hexagonal ScRe3N6 (P6322, #182) by r2SCAN => shear modulus G 139 GPa, Young's modulus 344 GPa
cubic Zr3Pb (Pm-3m, #221) by r²SCAN+rVV10 => shear modulus G 35 GPa, Young's modulus 93 GPa
tetragonal PrMg4Pd2 (P42/mnm, #136) by r2SCAN => shear modulus G 24 GPa, Young's modulus 65 GPa
cubic MnAu2Zn (Fm-3m, #225) by r2SCAN => shear modulus G 24.9 GPa, Young's modulus 70.1 GPa, Poisson ratio 0.41, mass density 13.3 g/cc, inverse volume compressibility 126 GPa, A^U 9.8
tetragonal NaTi4W18Bi4 (P4/mmm, #123) by r2SCAN => shear modulus G 43 GPa, Young's modulus 112 GPa
tetragonal CaZrFe4Si4 (P4/mmm, #123) by r2SCAN => shear modulus G 61.2 GPa, Young's modulus 158 GPa, Poisson ratio 0.29, mass density 5.17 g/cc, inverse volume compressibility 124 GPa, A^U 1.7
ZnO (R3m) by r2SCAN => shear modulus G 41.6 GPa, Young's modulus 114 GPa, Poisson ratio 0.37, mass density 5.73 g/cc, inverse volume compressibility 150 GPa, A^U 0.60; vs observed: ZnO (P63mc): Young's modulus 123.5 GPa (polycrystal, 298 K), bulk modulus 139.9 GPa (ultrasonics); ZnO (hexagonal, P63mc): shear modulus 45 GPa (polycrystal, 293 K); ZnO (phase not stated): density 5606 kg/m³ (hexagonal); ZnO (zincite, P63mc): Poisson's ratio 0.357
tetragonal Zr2Ni3RhSi4 (P-4m2, #115) by r2SCAN => shear modulus G 85.0 GPa, Young's modulus 222 GPa, Poisson ratio 0.31, mass density 6.85 g/cc, inverse volume compressibility 190 GPa, A^U 0.30